## BaCuSeF (P4/nmm, #129)
revPBE+D3 results
conventional cell volume (8 atoms): 159.4 Å³

## LaIrBN (P4/nmm, #129)
DFT-r2SCAN results
conventional cell volume (Z = 2): 113.8 Å³

## In2AgZn (P4mm)
r2SCAN+SOC results
conventional cell volume (Z = 1): 82.55 Å³

## AlInWO6 (P312, #149)
BEEF-vdW results
conventional cell volume: 98.15 Å³
number of atoms in the cell: 9
volume per atom: 10.91 Å³

## ordered KBeAs0.5P0.5 (P-6m2, #187)
DFT-PBEsol results
conventional cell volume (6 atoms): 127.8 Å³

## InGa3Sb4 (R3m, #160)
DFT (LDA) results
conventional cell volume (hexagonal axes): 699.0 Å³
number of formula units Z: 3
volume per atom: 29.13 Å³

## CdZn4Se3Te2 (R3m, #160)
SevenNet-l3i5 (machine-learned potential) results
conventional cell volume (hexagonal axes): 814.8 Å³
number of formula units Z: 3

## Ga5AlPN5 (Cm)
SevenNet-l3i5 (machine-learned potential) results
conventional cell volume (Z = 2): 305.3 Å³